Computed values

r²SCAN+rVV10 gives the La2Zr2O7(110)/Ti(0001) interface (remark: this method missed its lab check) an electronic permittivity of the film along the normal of 4.49.

r²SCAN gives the Li_i^{0} defect in SnSi4Ge5 (R3m, rhombohedral) (30-atom cell) (remark: doubtful) a density of states within about 0.4 eV of the Fermi level of 0.198 states/eV per atom.

HSE gives the Sn_In-Sn_In associate in indium gallium zinc oxide (P2/m, monoclinic) (an ordered alloy) a net spin moment (charge +2) of 0 μB.

LDA predicts that In2Ti2O7 (C2/m, monoclinic) (-3% biaxial strain in the (001) plane, other dimensions held) has a theoretical smallest direct gap of 3.310 eV.

r²SCAN+U and HSE06 gives ZnMn2GeO6 (R3, rhombohedral) a largest shear thickness coupling k2 of 2.3 %, a largest clamped film e31f of 0.60 C/m² and a largest harvesting figure of 2.8 GPa.

r²SCAN shifted to the HSE06 gap predicts that CsWSbO6 (Ima2, orthorhombic) has a refractive index at long wavelengths of 1.99, an electronic permittivity of 3.96, a refractive index at 589 nm of 2.04, a birefringence at long wavelengths of 0.036, a birefringence at 589 nm of 0.046 and a Abbe number of 25.

vdW-DF3-opt2 gives monazite-type lead(II) chromate a formation energy of -1.8 eV/atom. Measurements on it find a formation enthalpy of -1.608 eV/atom (298.15 K).

r²SCAN predicts that BaMnCoP2 (I-4m2, tetragonal) has a nearest neighbours (Co–P) of 2.31 Å, a nearest neighbours (Mn–P) of 2.31 Å and a nearest neighbours (Ba–P) of 3.36 Å.